DFT results

When RbNaZn₂P₂ in P3̄m1 is calculated with GGA-PBEsol, the C13 is 12.98 GPa, the C33 is 45.61 GPa, the C44 is 17.95 GPa, the VRH Poisson's ratio is 0.220, the aggregate compressional wave velocity VP is 4.657 km s⁻¹ and the transverse sound velocity vt of the polycrystalline aggregate is 2.792 km s⁻¹.
We ran GGA-PBEsol on MgNbRh₂ in P4/mmm and found that its C13 is 132.7 GPa, its C33 is 173.1 GPa, its C44 is 80.41 GPa, its direction-averaged ωp is 5.384 eV, its basal-plane Drude plasma energy ħω_p is 4.787 eV and its c-axis unscreened plasma energy is 6.413 eV.
When Fe5Ge in P4/mmm is calculated with GGA-PBEsol (remark: doubtful: it relaxed to a cell whose proportions differ from the given one's by over 8%), the C13 is 170.3 GPa, the C33 is 316.5 GPa, the C44 is 117.3 GPa, the max. atomic spin moment ms is 2.401 Bohr magnetons, the VRH Poisson's ratio is 0.303 and the aggregate compressional wave velocity VP is 5.950 km s⁻¹.
We ran r²SCAN on YZrPt2 in P4/mmm and found that its C13 is 104.6 GPa, its C33 is 192.2 GPa, its C44 is 23.96 GPa, its VRH Poisson's ratio is 0.384, its aggregate compressional wave velocity VP is 3.910 km s⁻¹ and its transverse sound velocity vt of the polycrystalline aggregate is 1.698 km s⁻¹.
When Cd2Mg3S3Se2 in R3m is calculated with GGA-PBEsol, the C13 is 38.40 GPa, the C33 is 82.62 GPa, the C44 is 14.34 GPa, the VRH Poisson's ratio is 0.362, the aggregate compressional wave velocity VP is 4.527 km s⁻¹ and the transverse sound velocity vt of the polycrystalline aggregate is 2.106 km s⁻¹.
When Mg₂SeTe in R3̄m is calculated with SOGGA11, the C13 is 39.22 GPa, the C33 is 102.6 GPa, the C44 is 41.79 GPa, the VRH Poisson's ratio is 0.244, the aggregate compressional wave velocity VP is 4.898 km s⁻¹ and the transverse sound velocity vt of the polycrystalline aggregate is 2.849 km s⁻¹.
We ran GGA-PBEsol on Hf2RhZn in P4/mmm and found that its C13 is 124.0 GPa, its C33 is 195.4 GPa, its C44 is 56.09 GPa, its VRH Poisson's ratio is 0.359, its aggregate compressional wave velocity VP is 4.141 km s⁻¹ and its transverse sound velocity vt of the polycrystalline aggregate is 1.943 km s⁻¹.
We ran GGA-PBEsol on Rb₂CaCl₂Br₂ in I4/mmm and found that its C13 is 8.06 GPa, its C33 is 33.99 GPa, its C44 is 4.88 GPa, its VRH Poisson's ratio is 0.298, its aggregate compressional wave velocity VP is 3.166 km s⁻¹ and its transverse sound velocity vt of the polycrystalline aggregate is 1.698 km s⁻¹.
When Y₂C electride is calculated with GGA-PBEsol, the C13 is 21.76 GPa, the C33 is 102.4 GPa, the C44 is 11.65 GPa, the VRH Poisson's ratio is 0.309, the aggregate compressional wave velocity VP is 4.581 km s⁻¹ and the transverse sound velocity vt of the polycrystalline aggregate is 2.408 km s⁻¹.
We ran GGA-PBEsol on CsLiTiF₆ in P312 and found that its C13 is 15.67 GPa, its C33 is 41.20 GPa, its C44 is 11.51 GPa, its VRH Poisson's ratio is 0.305, its aggregate compressional wave velocity VP is 3.530 km s⁻¹ and its transverse sound velocity vt of the polycrystalline aggregate is 1.868 km s⁻¹.
When Au₂CuSn in R3m is calculated with HSE, the C13 is 66.35 GPa, the C33 is 131.6 GPa, the C44 is 3.83 GPa, the VRH Poisson's ratio is 0.452, the aggregate compressional wave velocity VP is 2.850 km s⁻¹ and the transverse sound velocity vt of the polycrystalline aggregate is 0.846 km s⁻¹.
When SrIn in R-3m (started as R-3m) is calculated with HSE, the C13 is 15.23 GPa, the C33 is 21.66 GPa, the C44 is 25.28 GPa, the VRH Poisson's ratio is 0.219, the aggregate compressional wave velocity VP is 3.056 km s⁻¹ and the transverse sound velocity vt of the polycrystalline aggregate is 1.833 km s⁻¹.